Computed values

With r2SCAN+rVV10, we obtain for Bi$_{26}$InMg$_{32}$ (space group No. 162) a cell volume V of 1688 Å³ and a number of formula units Z of 1.
Calculations on CuHfN2 (space group I41/amd) with PBEsol yield a cell volume V of 178.7 Å³, a number of formula units Z of 4 and a volume per atom of 11.17 Å³.
With r2SCAN, we obtain for BeSiAs2 (space group Pmn21) a cell volume V of 152.5 Å³ and a number of formula units Z of 2.
Calculations on Ni$_{4}$Au$_{3}$ (space group No. 12) with PBEsol yield a cell volume V (14 atoms) of 185.5 Å³.
Calculations on CdSe (space group No. 194) with PBEsol yield a cell volume V (4 atoms) of 92.70 Å³.
With r2SCAN, we obtain for CaCo2Ge2 (space group I4/mmm) a cell volume V (Z = 2) of 159.4 Å³ and a volume per atom of 15.94 Å³.
Calculations on Cu$_{4}$Co$_{8}$Nb$_{3}$Hf (space group No. 221) with PBEsol yield a cell volume V (Z = 1) of 194.0 Å³.
Calculations on NdSmMg$_{2}$ (space group No. 225) with r2SCAN yield a cell volume V of 506.2 Å³, a number of formula units Z of 4 and a volume per atom of 31.64 Å³.
With r2SCAN, we obtain for ReFeNi2 (space group P-1) a cell volume V (Z = 20) of 957.6 Å³ and a volume per atom of 11.97 Å³.
With r2SCAN, we obtain for WTa (space group No. 74) a cell volume V (Z = 4) of 134.7 Å³.
With r2SCAN+D4, we obtain for UCs$_{2}$O$_{4}$ (space group No. 139) a cell volume V of 287.4 Å³, a number of formula units Z of 2 and a volume per atom of 20.53 Å³.
With r2SCAN, we obtain for Bi$_{2}$TaYO$_{8}$ (space group No. 65) a cell volume V (24 atoms) of 341.8 Å³.
Calculations on YPd3Au4 (space group Immm) with PET-OMat-S (machine-learned potential) yield a cell volume V of 284.4 Å³, a number of formula units Z of 2 and a volume per atom of 17.77 Å³.
Calculations on InAgSe$_{2}$ (space group No. 160) with PET-MAD-S 1.6 (machine-learned potential) yield a cell volume V (hexagonal axes) of 338.3 Å³ and a number of atoms in the cell of 12.
With GFN1-xTB (tight binding), we obtain for In4SbAs3 (space group P-43m) a cell volume V of 237.9 Å³ and a number of formula units Z of 1.
Calculations on Cd$_{4}$ZnS$_{4}$Se (space group No. 1) with HSE06 yield a cell volume V of 249.5 Å³, a number of formula units Z of 1 and a volume per atom of 24.95 Å³.
With PET-MAD-S 1.6 (machine-learned potential), we obtain for Sr2PdAg (space group P4/mmm) a cell volume V of 108.9 Å³, a number of formula units Z of 1 and a volume per atom of 27.24 Å³.
With MACE-MPA-0 (machine-learned potential), we obtain for beta-SnF$_{2}$ (remark: doubtful: it relaxed to a cell whose proportions differ from the given one's by over 8%) a cell volume V (Z = 4) of 245.0 Å³ and a volume per atom of 20.42 Å³.
With HSE06, we obtain for InNiPtSc (space group No. 119) a cell volume V of 131.7 Å³ and a number of atoms in the cell of 8.
Calculations on ZrRb$_{2}$F$_{6}$ (space group No. 87) with PBE0 yield a cell volume V of 426.8 Å³ and a number of atoms in the cell of 18.
Calculations on Sn$_{4}$AuCs$_{3}$ (space group No. 59) with r2SCAN yield a cell volume V (Z = 2) of 702.1 Å³.
With LAK, we obtain for SnInCu (space group No. 216) a cell volume V (12 atoms) of 273.8 Å³.
Calculations on TiSrSb$_{2}$ (space group No. 166) with PBEsol yield a cell volume V (hexagonal axes, 12 atoms) of 326.6 Å³.
With PBEsol, we obtain for Hf4Ru (space group P-1) a cell volume V (5 atoms) of 96.83 Å³.